With PBEsol with spin–orbit coupling, we obtain for BaPtAs2 [Cmcm] a resistivity at 300 K of 43.0 μΩ cm. Calculations on TiWGe2Si2 [F222] with PBEsol yield a resistivity at 300 K of 37.6 μΩ cm. Calculations on HfZn2Si [P4/mmm] with r2SCAN yield a resistivity at 300 K of 11.8 μΩ cm. With r2SCAN, we obtain for RhAl7 [P4/mmm] a resistivity at 300 K of 6.9 μΩ cm.